Computed values

formula; symmetry; functional; remark; result
TaRhCo4; F-43m; HSE06; doubtful; "unit cell volume (24 atoms) 307.3 Å³; volume per atom 12.80 Å³"
Co2PtPd; Pmmm; EAM (force field); -; "unit-cell volume 51.87 Å³; number of atoms in the cell 4; volume per atom 12.97 Å³"
NaLa10Ni2Ru8Si8O; Amm2; r2SCAN; -; "cell volume 1333 Å³; number of atoms in the cell 60"
Rb4PdBr2; P4/mmm; r2SCAN+rVV10; -; cell volume (7 atoms) 277.1 Å³
HfTiAl4; F-43m; r2SCAN; -; "unit cell volume 395.8 Å³; number of atoms in the cell 24"
Cs4GaAlSb2Te2; C2; r2SCAN; -; "unit cell volume 886.2 Å³; number of formula units Z 2"
Cs3Br2; R-3m; vdW-DF3-opt2; -; "volume of the unit cell (hexagonal axes) 873.1 Å³; number of formula units Z 3"
C15b MgCu4Sn; -; r2SCAN; -; unit cell volume (Z = 4) 341.3 Å³